First-principles data

## ordered Hg0.75Zn0.25S (P-43m), S_i, in the growth that favours it most
r2SCAN+rVV10 with HSE06 band edges results
remark: further charges may be stable
formation energy with Fermi level in mid gap: 1.33 eV

## olivine-type Mg2SiS4, Ni_Mg, site 4a at 0 0 0, in the growth that favours it most
r2SCAN with HSE06 band edges results
formation energy with Fermi level in mid gap: 0.15 eV

## La4Bi2S9 (Pnma), Pb_Bi, site 4c at 0.43 0.25 0.44, in the growth that favours it most
r2SCAN+rVV10 with HSE06 band edges results
remark: further charges may be stable
formation energy with Fermi level in mid gap: 0.40 eV

## Cu2HfTe2Se (C2/m), V_Se, in the growth that favours it most
r2SCAN with HSE06 band edges results
remark: further charges may be stable
formation energy with Fermi level in mid gap: 2.89 eV

## aluminum tantalate (Pbcn), N_O, site 8d at 0.23 0.19 0.08, in the growth that favours it most
r2SCAN with HSE06 band edges results
formation energy with Fermi level in mid gap: 2.05 eV

## stannite Cu2ZnSiS4 (I-42m), Al on Si's site, in the growth that favours it most
r2SCAN with HSE06 band edges results
formation energy with Fermi level in mid gap: -0.08 eV

## Ag2Ti4O9 (C2/m), Ti_Ag, site 4i at 0.02 0 0.38, in equilibrium with the phases into which the crystal would decompose
r2SCAN with HSE06 band edges results
remark: further charges may be stable
formation energy with Fermi level in mid gap: 5.59 eV

## CsHoCdTe3 (Cmcm), Mg on Ho's site, in the growth that favours it most
r2SCAN+rVV10 with HSE06 band edges results
remark: further charges may be stable
formation energy with Fermi level in mid gap: -0.04 eV

## NaZnP (P4/nmm), interstitial Na, in the growth that favours it most
r2SCAN with HSE06 band edges results
formation energy with Fermi level in mid gap: 1.55 eV

## Al2CS (I-42d), Mg on Al's site, in the growth that favours it most
r2SCAN with HSE06 band edges results
remark: further charges may be stable
formation energy with Fermi level in mid gap: 2.52 eV

## RbPaS3 (Pm-3m), Rb_i, in the growth that favours it most
r2SCAN+rVV10 with HSE06 band edges results
remark: further charges may be stable
formation energy with Fermi level in mid gap: 1.43 eV

## Cu2CdGeTe2Se2 (Fmm2), H_i, in the growth that favours it most
r2SCAN+rVV10 with HSE06 band edges results
formation energy with Fermi level in mid gap: 1.61 eV

## Ba2GeSb4S10 (P42/mbc), V_Ba, in the growth that favours it most
r2SCAN+rVV10 with HSE06 band edges results
formation energy with Fermi level in mid gap: 0.84 eV

## Sr(OH)2 (Pnma), Tm on Sr's site, in the growth that favours it most
r2SCAN with HSE06 band edges results
remark: further charges may be stable
formation energy with Fermi level in mid gap: 0.38 eV

## YMgInS4 (Imma), In on Y's site, in the growth that favours it most
r2SCAN with HSE06 band edges results
formation energy with Fermi level in mid gap: -0.03 eV

## half-Heusler VRuSb (F-43m), Vac_Sb, in the growth that favours it most
r2SCAN with HSE06 band edges results
formation energy with Fermi level in mid gap: 4.17 eV